compound; space group; functional; remark; result
CaZnSeTe; R3m; vdW-DF3-opt1; -; "unit cell volume (hexagonal axes) 369.4 Å³; number of formula units Z 3"
germanium diselenide (GeSe2); I-42d; LDA; doubtful: it relaxed to a cell whose proportions differ from the given one's by over 8%; "unit cell volume 302.4 Å³; number of atoms in the cell 12"
KSnP; P6_3mc; r²SCAN+rVV10; -; "volume of the conventional unit cell 174.3 Å³; number of formula units Z 2"
TeSeF; P-1; SevenNet-0+D3(BJ) (machine-learned potential); doubtful: it relaxed to a cell whose proportions differ from the given one's by over 8%; volume of the unit cell (6 atoms) 127.7 Å³
C2H7ClN4O4Se; P-1; optPBE-vdW; -; "volume of the conventional unit cell 425.9 Å³; number of formula units Z 2; volume per atom 11.21 Å³"
AlInN2; P-4m2; r²SCAN+D4; -; "unit cell volume 50.73 Å³; number of formula units Z 1"
Cu2GaAlS4; Fmm2; r²SCAN; -; "conventional cell volume 589.4 Å³; number of formula units Z 4"
Ti3MoNi; Cmcm; r²SCAN; -; "conventional cell volume 297.4 Å³; number of atoms in the cell 20"
Al5GaNP3As2; Pm; GFN1-xTB (tight binding); -; unit cell volume (12 atoms) 240.2 Å³
Hf6Nb2WIn3; Cmmm; HSE; -; "volume of the conventional unit cell 497.1 Å³; number of atoms in the cell 24; volume per atom 20.71 Å³"
La2YO4; Fd-3m; r²SCAN; -; "unit cell volume (56 atoms) 1009 Å³; volume per atom 18.01 Å³"
dititanium carbide (Ti2C); P-3m1; optB88-vdW; -; conventional cell volume (3 atoms) 39.66 Å³
CuNb2Sb3; P-4m2; PET-MAD-S 1.6 (machine-learned potential); -; "volume of the conventional unit cell 119.8 Å³; number of formula units Z 1"
Li4PH; I4_1/a; PBE+D3(BJ); -; "unit-cell volume (Z = 4) 319.7 Å³; volume per atom 13.32 Å³"
ordered Cd0.25Hg0.75S0.25Se0.25Te0.5; Cm; Stillinger-Weber (force field); -; "unit cell volume 479.2 Å³; number of atoms in the cell 16"
Ni7Pt4Te; P4/mmm; r²SCAN; -; "unit cell volume 155.8 Å³; number of atoms in the cell 12"
LiAg3TiS4; P-43m; r²SCAN; -; "volume of the unit cell (9 atoms) 208.7 Å³; volume per atom 23.19 Å³"
CaAc2ZrTe6; P2_1/c; r²SCAN+rVV10; -; "cell volume V (20 atoms) 694.2 Å³; volume per atom 34.71 Å³"
Ca2SnSiO6; C2/m; r²SCAN; -; "conventional cell volume 215.2 Å³; number of atoms in the cell 20"
lanthanum oxyiodide (LaOI); P4/nmm; GGA-PBE; -; volume of the conventional unit cell (Z = 2) 175.5 Å³
Na2MnGeBr6; R3; r²SCAN+U+rVV10; -; "unit cell volume (hexagonal axes) 831.9 Å³; number of formula units Z 3; volume per atom 27.73 Å³"
Na3Nd2YTe6; C2/m; r²SCAN+rVV10; -; "unit-cell volume (24 atoms) 774.5 Å³; volume per atom 32.27 Å³"
RuTeS; Pbca; r²SCAN+rVV10; -; "volume of the conventional unit cell 447.8 Å³; number of formula units Z 8"
Mg2ZrNi4Ge; P4/mmm; GGA-PBEsol; -; "cell volume 109.7 Å³; number of atoms in the cell 8"
Ba3ThSe7; Imm2; revPBE; -; "conventional cell volume 733.5 Å³; number of atoms in the cell 22; volume per atom 33.34 Å³"
BaCu(CO3)2; P-1; r²SCAN+U; -; "unit cell volume 128.9 Å³; number of atoms in the cell 10"
C12H16Cl2AuN4O8; P-1; r²SCAN+D3(BJ); -; "unit cell volume 418.5 Å³; number of atoms in the cell 43; volume per atom 9.733 Å³"
BaGaGeH; P3m1; GGA-PBE; -; cell volume V (Z = 1) 86.67 Å³
ZnTe; F-43m; SOGGA; -; "conventional cell volume (Z = 4) 220.7 Å³; volume per atom 27.59 Å³"
La2Cu; Pnnm; r²SCAN+SOC; -; "conventional cell volume 191.7 Å³; number of formula units Z 2"
Ga8PN5As2; Imm2; GGA-PBEsol; -; "conventional cell volume 476.3 Å³; number of atoms in the cell 32"
Ba2La3AsSe2S2; I4/mmm; GGA-PBEsol; -; "volume of the conventional unit cell 578.8 Å³; number of atoms in the cell 20; volume per atom 28.94 Å³"